Computed values

At the HISS level, vacancy-ordered double perovskite Rb2TiCl6 (space group No. 225) shows a calculated band gap of 4.1 eV.
At the DFT-HSE06 level, NaBa3TaO6 (space group No. 167) shows an electronic permittivity of 3.67, a refractive index of 1.92, a birefringence of 0.058, a reflectance below the gap of 0.099 and an electronic polarisability of 20.5 Å³ per formula unit.
According to DFT-r2SCAN, BaMg3In9 (space group No. 12) has a field gradient Vzz (Ba) of 1.22 ×10²¹ V/m², a field gradient's asymmetry (Ba) of 0.43, a quadrupole coupling size (Ba) of 6.94 MHz and a highest NQR line (Ba) of 3.58 MHz.
At the DFT-HSE06 level, CePS (space group No. 62) shows a calculated band gap of 0.8 eV.
According to r2SCAN+U, CrV2O6 (space group No. 2) has an elastic constant (C11) of 141 GPa, an elastic constant (C12) of 57.2 GPa, an elastic constant (C13) of 55.3 GPa, an elastic constant (C22) of 155 GPa, an elastic constant (C23) of 45.5 GPa and an elastic constant (C33) of 141 GPa.
At the r2SCAN+rVV10 with HSE06 band edges level, magnesium substituting for indium in BiInTeS2 (space group No. 11) shows a transition level above valence band (+1/0) of 0.12 eV, a transition level below conduction band (+1/0) of 1.49 eV, a transition level above valence band (0/-1) of 0.23 eV and a transition level below conduction band (0/-1) of 1.38 eV.
According to r2SCAN+rVV10, PtCoO2(01-12) (R-3m)/BaTiO3(010) (Amm2) has a shortest distance across of 1.88 Å and an interface dipole of 1.27 eV.
At the DFT-r2SCAN level, Li4TlSbO6 (space group No. 5) shows an electrons per atom (filled shells, Sb 5p) of 1.1, a band centre from the valence band top (filled shells, Sb 5p) of -4.03 eV, an electrons per atom (filled shells, O 2p) of 5.1 and a band centre from the valence band top (filled shells, O 2p) of -1.92 eV.
At the r2SCAN with spin–orbit coupling level, mobile electrons in Li3AlN2 (space group No. 206) shows a highest power factor over relaxation time (300 K) of 8.1 ×10¹⁰ W/(m K² s), a highest power factor over relaxation time (600 K) of 23 ×10¹⁰ W/(m K² s) and a highest power factor over relaxation time (900 K) of 42 ×10¹⁰ W/(m K² s).
At the r2SCAN+rVV10 and r2SCAN level, MgCdTe2 (space group No. 160) shows an electron Frohlich coupling of 0.433, an electron polaron binding of 11 meV, an electron polaron mass of 0.15 m_e, a hole Frohlich coupling of 0.912, a hole polaron binding of 24 meV and a hole polaron mass of 0.70 m_e.
According to r2SCAN with spin–orbit coupling, TlBr3 (space group No. 12) has a valence spin splitting of 0.00 meV, a valence spin splitting coefficient α of 0.00 eV Å, a conduction spin splitting of 0.00 meV and a conduction spin splitting coefficient α of 0.00 eV Å.
At the DFT-r2SCAN level, Mg3Zn2Ga2 (space group Immm) shows a bulk modulus of 59 GPa.
According to DFT-r2SCAN, the neutral calcium vacancy in Ca2Ir2Sn (space group No. 15) has a change of the net moment by a vacancy of 0.00 μB.
According to DFT-r2SCAN, Ca8Au2Sn (space group C2/m) has a width of hyperbolic range of 0.00 eV and a mean interband ε2 from 800 to 2500 nm of 34.
At the DFT-HSE06 level, CaAgZn2F8 (space group No. 119) shows a calculated band gap of 2.6 eV.
According to r2SCAN+rVV10, Ba6N3HCl2 (space group P-3m1) has a highest phonon frequency of 801 cm-1, a highest longitudinal phonon frequency at gamma of 801 cm-1, a mean phonon frequency of 173 cm-1, a Debye temperature of the mean phonon frequency of 332 K, a widest phonon gap of 64 cm-1 and a zero point energy of 32.2 meV/atom.
At the r2SCAN with spin–orbit coupling level, hole carriers in Ba3GeO5 (space group No. 140) shows a Seebeck coefficient at 600 K (doping 1e+18 per cm³) of 801 μV/K, a Seebeck coefficient at 600 K (doping 1e+19 per cm³) of 603 μV/K, a Seebeck coefficient at 600 K (doping 1e+20 per cm³) of 404 μV/K and a Seebeck coefficient at 600 K (doping 1e+21 per cm³) of 206 μV/K.
At the r2SCAN and HSE06 level, Cu5O2(AsO4)2 (space group P-1) shows a highest polar longitudinal frequency of 893 cm-1.
At the DFT-r2SCAN level, MoAl6 (space group Cmcm) shows an energy of formation of -0.1 eV per atom.
According to DFT-r2SCAN, Ti2PdPtCu2In2 (space group No. 115) has a quadrupole coupling size (Pd) of 3.03 MHz, a highest NQR line (Pd) of 0.908 MHz, a field gradient Vzz (In) of -0.25 ×10²¹ V/m², a quadrupole coupling size (In) of 4.73 MHz and a highest NQR line (In) of 0.784 MHz.
At the r2SCAN shifted to the HSE06 gap level, SrV2SiO8 (space group P-3) shows a refractive index at long wavelengths of 1.96, an electronic permittivity of 3.85, a refractive index at 589 nm of 2.01, a birefringence at long wavelengths of 0.048, a birefringence at 589 nm of 0.047 and a Abbe number of 26.
According to DFT-PBEsol, Sr4Te3 (space group No. 166) has a bulk modulus of 27 GPa.
At the PET-OMat-S (machine-learned potential) level, Cr2FeCoAl8 (space group No. 139) (remark: not the ground state) shows a shear modulus (Hill average) of 69.98 GPa, a Young's modulus (Hill average) of 177.8 GPa, an elastic constant C11 of 235.5 GPa, an elastic constant C12 of 65.96 GPa, an elastic constant C13 of 97.21 GPa and an elastic constant C33 of 173.9 GPa.
According to DFT-r2SCAN, EuZn13 (space group No. 226) has a colour CIELAB (L*) of 86, a colour CIELAB (a*) of 0.00, a colour CIELAB (b*) of -1 and a colour CIELAB (C*) of 1.
According to DFT-r2SCAN, Cd2HgZnTe4 (space group No. 8) has a mean electron mass of 0.07 electron masses.
According to r2SCAN+rVV10, C18H17BrOTi (space group No. 2) has a mean Bader basin volume (Ti) of 8.8 Å³, a mean Bader basin volume (H) of 6.5 Å³, a mean Bader basin volume (C) of 10.6 Å³, a mean Bader basin volume (O) of 16.4 Å³ and a mean Bader basin volume (Br) of 37.5 Å³.
At the DFT-r2SCAN level, Ca3Mg2Ag4 (space group C2/m) shows a field gradient Vzz (Mg) of 2.05 ×10²¹ V/m², a field gradient's asymmetry (Mg) of 0.02, a quadrupole coupling size (Mg) of 9.88 MHz and a highest NQR line (Mg) of 2.96 MHz.
At the HSE06 on a learned potential's paths level, Sr migration by the interstitial mechanism in Sr3Co(CN)3 (space group P63/m) (charge: 2, path: the easiest) shows a migration barrier of 0.87 eV.
At the r2SCAN+rVV10 level, HgCdS2 (space group No. 156) shows a mean Bader charge (Hg) of 0.60 e, a mean Bader charge (Cd) of 0.94 e and a mean Bader charge (S) of -0.77 e.
According to DFT-r2SCAN, Ni5PdSbTe2 (space group No. 107) has a permittivity at 633 nm (ε1) of -7.4 and a permittivity at 633 nm (ε2) of 12.
At the DFT-r2SCAN level, Ca4AgAuN (space group No. 63) shows a plasma frequency of 2.77 eV, a rms Fermi velocity of 4.84 ×10⁵ m/s, a resistivity times mean free path of 33.4 ×10⁻¹⁶ Ω m², a lowest plasma frequency of 2.54 eV, a highest plasma frequency of 2.88 eV and a resistivity times mean free path along best axis of 29.6 ×10⁻¹⁶ Ω m².
At the r2SCAN+U level, MnPaReO6 (space group P-31c) shows an energy above hull of 159 meV/atom, a density of 8.19 g/cm³ and a formation energy with spin-orbit coupling of -2.565 eV/atom.